Calculated properties

Q: What does r²SCAN+rVV10 with HSE06 band edges give for Si on Al's site in BaAl2Te4 [P4/nbm] (site 2c at 0.75 0.25 0, in the growth that favours it most)?
A: The E_f(q = +1, EF = E_VBM) is -0.81 eV.

Task: estimate the r²SCAN with HSE06 band edges result for Gd at the Ga position (Gd_Ga) in monoclinic GaAl2P3 (gallium aluminum phosphide) [Cc] (in the growth limit that most favours this defect).
Answer: E_f(q = 0, EF = E_VBM) 2.28 eV

Task: estimate the r²SCAN+rVV10 with HSE06 band edges result for a P-site vacancy (V_P) in orthorhombic SiP2 [Pbam] (4g (0.17, 0.3, 0), in the defect's most favourable growth limit) (remark: further charges may be stable).
Answer: E_f(q = +1, EF = E_VBM) 2.07 eV, E_f(q = 0, EF = E_VBM) 2.62 eV and E_f(q = -1, EF = E_VBM) 3.74 eV

Q: What does r²SCAN with HSE06 band edges give for Si at the B position (Si_B) in rhombohedral Ba2MgB2O6 [R-3m] (in the growth limit that most favours this defect)?
A: The E_f(q = 0, EF = E_VBM) is 2.42 eV and the E_f(q = -1, EF = E_VBM) is 5.90 eV.

Task: estimate the r²SCAN with HSE06 band edges result for H at an interstitial site (H_i) in β-LaS2 (in the growth limit that most favours this defect).
Answer: E_f(q = +1, EF = E_VBM) 0.08 eV, E_f(q = 0, EF = E_VBM) 1.37 eV and E_f(q = -1, EF = E_VBM) 2.89 eV

Task: estimate the r²SCAN with HSE06 band edges result for Al at the Mg position (Al_Mg) in tetragonal BeMgSi2P4 [I-4] (in the growth limit that most favours this defect).
Answer: E_f(q = +1, EF = E_VBM) -1.56 eV and E_f(q = 0, EF = E_VBM) 0.36 eV

Q: What does r²SCAN+rVV10 with HSE06 band edges give for F at the S position (F_S) in orthorhombic WMoS4 (tungsten molybdenum sulfide) [Cmm2] (4e site at (0, 0.12, 0.33), most favorable growth conditions for the defect)?
A: The E_f(q = +1, EF = E_VBM) is 0.71 eV, the E_f(q = 0, EF = E_VBM) is 1.42 eV and the E_f(q = -1, EF = E_VBM) is 2.77 eV.

Q: What does r²SCAN+rVV10 with HSE06 band edges give for Er at the Ca position (Er_Ca) in monoclinic CaAcAgTe3 (calcium actinium silver telluride) [P21/m] (in the growth limit that most favours this defect)?
A: The E_f(q = +1, EF = E_VBM) is -0.85 eV and the E_f(q = 0, EF = E_VBM) is 0.60 eV.

Q: What does r²SCAN+rVV10 with HSE06 band edges give for a Cu-on-Sb antisite (Cu_Sb) in rhombohedral CuSbS3 [R-3] (in the growth limit that most favours this defect) (remark: further charges may be stable)?
A: The E_f(q = -1, EF = E_VBM) is 2.36 eV.

Q: What does r²SCAN+rVV10 with HSE06 band edges give for vanadium at the Bi position in rhombohedral Bi2Se2S [R3m] (Wyck. 3a, frac. coords. 0 0 0.2, most defect-favoring growth limit)?
A: The E_f(q = +2, EF = E_VBM) is 0.03 eV, the E_f(q = +1, EF = E_VBM) is 0.48 eV, the E_f(q = 0, EF = E_VBM) is 0.94 eV and the E_f(q = -1, EF = E_VBM) is 1.88 eV.

Q: What does r²SCAN with HSE06 band edges give for Mg on La's site in La2NBr2F [Ibam] (in the growth that favours it most)?
A: The E_f(q = +1, EF = E_VBM) is 1.63 eV, the E_f(q = 0, EF = E_VBM) is 2.56 eV and the E_f(q = -1, EF = E_VBM) is 3.54 eV.

Q: What does r²SCAN+rVV10 with HSE06 band edges give for interstitial Se in KCu2NbSe4 [Ama2] (in the growth that favours it most)?
A: The E_f(q = +2, EF = E_VBM) is 0.99 eV, the E_f(q = +1, EF = E_VBM) is 0.77 eV, the E_f(q = 0, EF = E_VBM) is 0.36 eV, the E_f(q = -1, EF = E_VBM) is 2.19 eV and the E_f(q = -2, EF = E_VBM) is 4.37 eV.

Task: estimate the r²SCAN with HSE06 band edges result for interstitial O in clinopyroxene ZnSiO3 [C2/c] (in the growth that favours it most).
Answer: E_f(q = +1, EF = E_VBM) 1.94 eV, E_f(q = 0, EF = E_VBM) 3.14 eV, E_f(q = -1, EF = E_VBM) 5.60 eV and E_f(q = -2, EF = E_VBM) 8.60 eV

Q: What does r²SCAN+rVV10 with HSE06 band edges give for a W-site vacancy (V_W) in rhombohedral WS2 (in the growth limit that most favours this defect) (remark: further charges may be stable)?
A: The E_f(q = +1, EF = E_VBM) is 4.34 eV, the E_f(q = 0, EF = E_VBM) is 4.00 eV, the E_f(q = -1, EF = E_VBM) is 4.31 eV, the E_f(q = -2, EF = E_VBM) is 5.12 eV, the E_f(q = -3, EF = E_VBM) is 6.45 eV and the E_f(q = -4, EF = E_VBM) is 8.22 eV.

Task: estimate the r²SCAN with HSE06 band edges result for interstitial O in Bi2W2O9 [Pbcn] (in the growth that favours it most) (remark: further charges may be stable).
Answer: E_f(q = +4, EF = E_VBM) -0.02 eV, E_f(q = +3, EF = E_VBM) 0.37 eV, E_f(q = +2, EF = E_VBM) 0.87 eV, E_f(q = +1, EF = E_VBM) 1.64 eV, E_f(q = 0, EF = E_VBM) 2.77 eV and E_f(q = -1, EF = E_VBM) 4.90 eV

Task: estimate the r²SCAN with HSE06 band edges result for a Tm-site vacancy (V_Tm) in rhombohedral RbTmO2 (rubidium thulium oxide) [R-3m] (in the growth limit that most favours this defect).
Answer: E_f(q = +1, EF = E_VBM) 4.39 eV, E_f(q = 0, EF = E_VBM) 5.34 eV, E_f(q = -1, EF = E_VBM) 6.85 eV, E_f(q = -2, EF = E_VBM) 7.18 eV and E_f(q = -3, EF = E_VBM) 9.26 eV

Task: estimate the r²SCAN with HSE06 band edges result for Dy on Ca's site in Ca3In2Si3O12 [Ia-3d] (in the growth that favours it most) (remark: further charges may be stable).
Answer: E_f(q = +1, EF = E_VBM) -3.42 eV and E_f(q = -1, EF = E_VBM) 7.82 eV

Q: What does r²SCAN with HSE06 band edges give for N at the Se position (N_Se) in tetragonal ZnAg2SiSe4 [I-4] (in the growth limit that most favours this defect)?
A: The E_f(q = +1, EF = E_VBM) is 3.90 eV, the E_f(q = 0, EF = E_VBM) is 3.48 eV and the E_f(q = -1, EF = E_VBM) is 3.58 eV.

Task: estimate the r²SCAN+rVV10 with HSE06 band edges result for a Sb-site vacancy (V_Sb) in rhombohedral Ga4AlSb5 (gallium aluminum antimonide) [R3m] (Wyck. 3a, frac. coords. 0 0 0.25, most defect-favoring growth limit) (remark: further charges may be stable).
Answer: E_f(q = +2, EF = E_VBM) 3.19 eV, E_f(q = +1, EF = E_VBM) 2.59 eV, E_f(q = -1, EF = E_VBM) 3.10 eV, E_f(q = -2, EF = E_VBM) 3.46 eV and E_f(q = -3, EF = E_VBM) 3.76 eV

Task: estimate the r²SCAN with HSE06 band edges result for P at the As position (P_As) in orthorhombic Cd2SiAs4 [Pnma] (8d (0.04, -0.01, 0.67), at the defect's most favourable chemical potentials).
Answer: E_f(q = 0, EF = E_VBM) 0.16 eV

Task: estimate the r²SCAN with HSE06 band edges result for Li at the Mg position (Li_Mg) in hexagonal MgRbF3 [P63/mmc] (Wyckoff position 4f (1/3, 2/3, 0.65), most favorable growth conditions for the defect) (remark: further charges may be stable).
Answer: E_f(q = 0, EF = E_VBM) -0.01 eV and E_f(q = -1, EF = E_VBM) 3.12 eV

Q: What does r²SCAN+rVV10 with HSE06 band edges give for a Se-site vacancy (V_Se) in rhombohedral Ga2MgSe2S2 [R-3m] (in the growth limit that most favours this defect) (remark: further charges may be stable)?
A: The E_f(q = +2, EF = E_VBM) is 0.81 eV, the E_f(q = +1, EF = E_VBM) is 1.83 eV, the E_f(q = 0, EF = E_VBM) is 2.29 eV, the E_f(q = -1, EF = E_VBM) is 4.11 eV and the E_f(q = -2, EF = E_VBM) is 6.05 eV.

Task: estimate the r²SCAN with HSE06 band edges result for H at an interstitial site (H_i) in monoclinic Ho2Si4CN6 [P21/c] (in the growth limit that most favours this defect).
Answer: E_f(q = +1, EF = E_VBM) -0.88 eV and E_f(q = -1, EF = E_VBM) 4.55 eV

Task: estimate the r²SCAN with HSE06 band edges result for Mg at the Sc position (Mg_Sc) in B-type Sc2O3 [C2/m] (Wyckoff position 4i (0.47, 0, 0.18), at the chemical potential limit that most favours the defect).
Answer: E_f(q = +1, EF = E_VBM) 1.30 eV, E_f(q = 0, EF = E_VBM) 1.61 eV and E_f(q = -1, EF = E_VBM) 2.42 eV

Q: What does r²SCAN with HSE06 band edges give for N at the O position (N_O) in monoclinic TiSe2O6 [P21/c] (4e site at (0.26, 0.16, 0.17), most favorable growth conditions for the defect) (remark: further charges may be stable)?
A: The E_f(q = +1, EF = E_VBM) is 3.30 eV, the E_f(q = 0, EF = E_VBM) is 4.36 eV and the E_f(q = -1, EF = E_VBM) is 6.05 eV.

Q: What does r²SCAN with HSE06 band edges give for Cl at the O position (Cl_O) in X1-La2SiO5 (4e site at (0.11, 0.13, 0.95), most favorable growth conditions for the defect)?
A: The E_f(q = +1, EF = E_VBM) is -2.07 eV.

Task: estimate the r²SCAN+rVV10 with HSE06 band edges result for Te on Sb's site in AlSb [F-43m] (in the growth that favours it most) (remark: further charges may be stable).
Answer: E_f(q = +1, EF = E_VBM) -0.41 eV and E_f(q = -1, EF = E_VBM) 2.87 eV

Task: estimate the r²SCAN with HSE06 band edges result for Co at the In position (Co_In) in rhombohedral ZnInGaO4 (zinc indium gallium oxide) [R3m] (in the growth limit that most favours this defect).
Answer: E_f(q = +3, EF = E_VBM) 0.85 eV, E_f(q = +1, EF = E_VBM) -0.03 eV, E_f(q = 0, EF = E_VBM) 1.13 eV and E_f(q = -1, EF = E_VBM) 3.73 eV

Task: estimate the r²SCAN with HSE06 band edges result for H at an interstitial site (H_i) in orthorhombic Sr2SnO4 (strontium tin oxide) [Cmce] (in the growth limit that most favours this defect).
Answer: E_f(q = +1, EF = E_VBM) -1.83 eV and E_f(q = -1, EF = E_VBM) 5.49 eV

Q: What does r²SCAN+rVV10 with HSE06 band edges give for K on Rb's site in Rb3Tl2I5 [C2/m] (site 2a at 0 0 0, in the growth that favours it most)?
A: The E_f(q = 0, EF = E_VBM) is -0.01 eV.

Q: What does r²SCAN+rVV10 with HSE06 band edges give for Si on Al's site in Sr2TbAlSe5 [Cmc21] (in the growth that favours it most)?
A: The E_f(q = +1, EF = E_VBM) is -0.88 eV and the E_f(q = -1, EF = E_VBM) is 3.01 eV.

Task: estimate the r²SCAN+rVV10 with HSE06 band edges result for interstitial Sb (Sb_i) in tetragonal InAlSb2 (indium aluminum antimonide) [P-4m2] (in the growth limit that most favours this defect) (remark: further charges may be stable).
Answer: E_f(q = +3, EF = E_VBM) 2.42 eV, E_f(q = +2, EF = E_VBM) 2.52 eV, E_f(q = +1, EF = E_VBM) 2.44 eV, E_f(q = 0, EF = E_VBM) 2.91 eV, E_f(q = -1, EF = E_VBM) 3.58 eV and E_f(q = -2, EF = E_VBM) 5.79 eV